Simulation summary

crystal, space group, theory, remark, result
ScB₃S₆, P2/m, r2SCAN+rVV10, -, unit cell volume (20 atoms) 344.0 Å³
Th₇Rh₃, P6₃mc, "PET-MAD (a learned potential that was trained on r2SCAN), at its own relaxed structure and not DFT's", -, unit cell volume 541.6 Å³; number of atoms in the cell 20; volume per atom 27.08 Å³
SrZn₂Cu₃, P6/mmm, r2SCAN, -, unit cell volume (6 atoms) 99.86 Å³
ringwoodite (Mg₂SiO₄), -, MACE-MPA-0 (machine-learned potential), -, unit-cell volume 546.7 Å³; number of formula units Z 8
SiPt, I-4m2, PBE, -, unit cell volume (4 atoms) 63.50 Å³
SrCa₃Ag, Cm, r2SCAN, -, conventional cell volume (Z = 4) 766.4 Å³
SrRh₃Ga₂, P6/mmm, PBEsol, -, volume of the conventional unit cell (Z = 1) 103.9 Å³
Cd₂Hg₂Mg₃Zn₃Se₁₀, Pm, PBEsol, -, unit cell volume (20 atoms) 519.2 Å³
TiZnGa₂, P4/mmm, r2SCAN, -, volume of the conventional unit cell (Z = 1) 59.36 Å³; volume per atom 14.84 Å³
Si₅C₃Sn₂, Cm, PBE, -, conventional cell volume (Z = 2) 328.1 Å³
Ca₂CdSb₂, Cmc2₁, HSE06, -, volume of the conventional unit cell (20 atoms) 601.4 Å³; volume per atom 30.07 Å³
GeF₄, Fdd2, PET-MAD-S 1.6+D3(BJ) (machine-learned potential), doubtful: it relaxed to a cell whose proportions differ from the given one's by over 8%, volume of the conventional unit cell 642.4 Å³; number of atoms in the cell 40; volume per atom 16.06 Å³
LiCu₂Si, Fm3̄m, r2SCAN-L, -, unit cell volume 187.9 Å³; number of formula units Z 4
Rb₃O₄F, I4/mmm, SevenNet-l3i5 (machine-learned potential), -, volume of the unit cell 348.2 Å³; number of atoms in the cell 16; volume per atom 21.76 Å³
KHS, I4mm, PBE0, -, volume of the unit cell 156.3 Å³; number of atoms in the cell 6; volume per atom 26.04 Å³
Cd₂Pt₃Si, R3̄m, HISS, -, "unit cell volume (hexagonal axes, Z = 3) 295.7 Å³"
Cr₃Hf₂ZrN₆, Amm2, PBEsol, -, volume of the unit cell 246.5 Å³; number of formula units Z 2
LiCr₂O₄, P2/m, r2SCAN+U, -, unit cell volume (Z = 1) 62.09 Å³
AlIn₅Ga₂Te₂Se₆, Pm, rev-vdW-DF2, -, unit cell volume 470.1 Å³; number of formula units Z 1
Lu₂AlGaC₂, Pm, r2SCAN, -, cell volume V (6 atoms) 90.74 Å³; volume per atom 15.12 Å³
Mg₂Ge₃O₈, C2/m, SevenNet-l3i5 (machine-learned potential), -, unit cell volume (Z = 2) 279.7 Å³
TiMnAs, Pnma, r2SCAN, -, cell volume V (Z = 4) 175.1 Å³
In₃ScO₆, R3̄, PBEsol, -, "conventional cell volume (hexagonal axes, Z = 6) 764.3 Å³; volume per atom 12.74 Å³"
Ra₂BaCl₆, P3̄m1, r2SCAN+rVV10, -, unit-cell volume (9 atoms) 305.7 Å³; volume per atom 33.97 Å³
Lu₅Si₃, P6₃/mcm, r2SCAN, -, cell volume V (Z = 2) 355.2 Å³; volume per atom 22.20 Å³
Cu10Hg3Zn2Ge5S20, C2, r2SCAN, -, unit cell volume (80 atoms) 1546 Å³
CdSnWO6, P42nm, r2SCAN+rVV10, -, conventional cell volume (18 atoms) 221.2 Å³
CN, Pnnm, PET-OMAD-S (machine-learned potential), -, cell volume 49.30 Å³; number of atoms in the cell 8
ScCa₂BiO₆, R3, PBEsol, -, conventional cell volume (hexagonal axes) 394.0 Å³; number of formula units Z 3; volume per atom 13.13 Å³
Hf₂Pt₃Si₄, P3̄m1, SCAN, -, cell volume (Z = 1) 157.6 Å³; volume per atom 17.51 Å³
Co3PtSi8, Cmmm, SevenNet-l3i5 (machine-learned potential), -, unit cell volume (Z = 2) 324.4 Å³; volume per atom 13.52 Å³
Al10As5P3Sb2, Pm, PET-OMat-S (machine-learned potential), -, unit-cell volume 379.9 Å³; number of formula units Z 1